First-principles data

When Cr2Rh3Ir3 (space group P-6m2) is calculated with r2SCAN, the energy above the convex hull is 30 meV per atom, the crystal binding energy relative to isolated atoms is 5.76 eV per atom, the DOS at EF is 0.89 per eV per atom, the bare linear specific-heat coefficient γb is 16.72 mJ/(mol K²), the crystal density is 15.1 g/cm³ and the E_form (SOC) is -0.177 eV per atom.
When BaCuZnGa (space group R3m) is calculated with r2SCAN, the energy above the convex hull is 47 meV per atom, the crystal binding energy relative to isolated atoms is 2.84 eV per atom, the DOS at EF is 0.53 per eV per atom, the bare linear specific-heat coefficient γb is 5.00 mJ/(mol K²) and the crystal density is 5.91 g/cm³.